Computed values

GGA-PBEsol run on AlGaP2 (R3m) finished: unit cell volume (hexagonal axes) = 243.6 Å³, number of formula units Z = 3
r²SCAN run on Pb2BeSSe2 (I4mm) finished: unit-cell volume = 300.3 Å³, number of atoms in the cell = 12, volume per atom = 25.02 Å³
SevenNet-0 (machine-learned potential) run on Au3Cu5Sn8 (P-3m1) finished: unit-cell volume (Z = 1) = 333.1 Å³
LDA run on α-carbon monoxide finished: unit cell volume (8 atoms) = 117.5 Å³
PET-OMat-S (machine-learned potential) run on N7V6W (R-3) finished: conventional cell volume (hexagonal axes) = 378.8 Å³, number of atoms in the cell = 42
HSE run on Ti2ZnAl3 (P63/mmc) finished: volume of the unit cell = 186.0 Å³, number of formula units Z = 2
r²SCAN run on AlGeTe2Th2 (Immm) finished: unit cell volume = 331.8 Å³, number of formula units Z = 2
r²SCAN run on CNNbZr (P4/mmm) finished: unit cell volume (4 atoms) = 47.22 Å³, volume per atom = 11.81 Å³
MACE-MPA-0 (machine-learned potential) run on AsIPb2 (R3m) finished: conventional cell volume (hexagonal axes) = 416.6 Å³, number of formula units Z = 3
BEEF-vdW run on AgAlMg3PdY3 (P-6) finished: cell volume V (9 atoms) = 209.6 Å³
PET-MAD-S 1.6 (machine-learned potential) run on Cd6TeSSe4 (Cm) finished: unit cell volume (24 atoms) = 701.1 Å³
r²SCAN run on CdMg2O4Zn (R-3m) finished: volume of the conventional unit cell (hexagonal axes) = 248.2 Å³, number of atoms in the cell = 24
GGA-PBEsol run on ScYN2 (I41/amd) finished: conventional cell volume (16 atoms) = 204.7 Å³, volume per atom = 12.79 Å³
r²SCAN run on CGe4Si5 (I-4) finished: conventional cell volume = 369.2 Å³, number of atoms in the cell = 20, volume per atom = 18.46 Å³
GGA-PBEsol run on BaSb2O6 (barium antimonate) (P4/mmm) finished: unit cell volume (9 atoms) = 128.1 Å³
MACE-MPA-0 (machine-learned potential) run on S5Sn4 (I4/m) finished: cell volume (Z = 2) = 447.0 Å³
GGA-PBEsol run on B2 RhY finished: unit-cell volume = 38.63 Å³, number of formula units Z = 1
MACE-MPA-0 (machine-learned potential) run on CuS (copper monosulfide) (P42/mmc) finished: conventional cell volume (Z = 2) = 72.10 Å³, volume per atom = 18.02 Å³
rev-vdW-DF2 run on D023 hafnium trialuminide finished: volume of the conventional unit cell = 272.2 Å³, number of formula units Z = 4, volume per atom = 17.01 Å³
r²SCAN+rVV10 run on O2Sn3 (C2) finished: unit-cell volume = 3437 Å³, number of atoms in the cell = 160
r²SCAN+U run on Al2Co5Fe2Li5O14 (P2/m) finished: unit cell volume (Z = 1) = 246.1 Å³
r²SCAN run on LuGeF7 (P21) finished: volume of the unit cell = 229.1 Å³, number of formula units Z = 2
r²SCAN run on CHfSbZr (P63mc) finished: volume of the unit cell (Z = 2) = 141.5 Å³
HSE12 run on CuAl2-type AgIn2 finished: unit cell volume (Z = 4) = 270.6 Å³